First-principles data

Formula & Symmetry & Theory & Result \\
\hline
HoAu3 & Pmmn & HSE06+D3 & unit-cell volume 147.8 Å³; number of formula units Z 2 \\
IrRhCoCu & P3m1 & r2SCAN & volume of the conventional unit cell 51.63 Å³; number of atoms in the cell 4 \\
SrPtO3 & Cmcm & optB88-vdW & volume of the unit cell (20 atoms) 256.0 Å³ \\
Ti2CuAl3 & R-3m & r2SCAN & unit-cell volume (hexagonal axes) 272.2 Å³; number of formula units Z 3 \\
CuCoO2(OH)2 & Pmc21 & r2SCAN+rVV10 & unit cell volume 120.2 Å³; number of formula units Z 2; volume per atom 7.510 Å³ \\
MgSiNSb & P3m1 & PBEsol & conventional cell volume (Z = 1) 78.21 Å³; volume per atom 19.55 Å³ \\
ordered SnS1.5Se0.5 & P3m1 & rev-vdW-DF2 & volume of the conventional unit cell 143.4 Å³; number of atoms in the cell 6 \\
InAl2GaAsSb3 & Pm & PBEsol & cell volume 228.9 Å³; number of formula units Z 1 \\
MnRh2Al3 & P4/mmm & r2SCAN & volume of the conventional unit cell (Z = 1) 80.13 Å³ \\
BaPtAl4 & Pmma & r2SCAN & cell volume V (12 atoms) 262.8 Å³ \\
CuTa2S4 & Pnma & r2SCAN+D4 & unit cell volume 498.4 Å³; number of formula units Z 4 \\
LiSbS2 & C2/c & PBEsol & unit cell volume (16 atoms) 314.9 Å³; volume per atom 19.68 Å³ \\
YRh2GeP & I4mm & PBEsol & conventional cell volume (Z = 2) 161.7 Å³ \\
Zr3BN & R-3 & PBEsol & unit cell volume (hexagonal axes, 30 atoms) 459.7 Å³ \\
Ga4SeSTe4 & Cm & PET-OMat-S (machine-learned potential) & unit cell volume 613.7 Å³; number of formula units Z 2; volume per atom 30.69 Å³ \\
BeCdSn2As4 & I-4 & PET-OMat-S+D3(BJ) (machine-learned potential) & unit-cell volume 398.3 Å³; number of atoms in the cell 16 \\
La2AlSbTe6 & Cm & r2SCAN+D3(BJ)-ATM & cell volume (20 atoms) 725.5 Å³ \\
rock-salt PbSe & Fm-3m & B3LYP & cell volume 249.3 Å³; number of formula units Z 4 \\
wurtzite beryllium telluride & P63mc & PBE & volume of the conventional unit cell (Z = 2) 89.99 Å³ \\
LuBi3O6 & R-3 & r2SCANh & unit cell volume (hexagonal axes) 1016 Å³; number of formula units Z 6 \\
SrPa2Se6 & P-31m & r2SCAN+rVV10 & volume of the unit cell 288.4 Å³; number of atoms in the cell 9 \\
Cs2AgI & R3m & r2SCAN & cell volume (hexagonal axes, Z = 3) 685.6 Å³ \\
IrPd5 & P-6m2 & r2SCAN & unit cell volume 89.22 Å³; number of formula units Z 1 \\
Nb12Sn3Te & Pmmm & r2SCAN & conventional cell volume 296.8 Å³; number of atoms in the cell 16 \\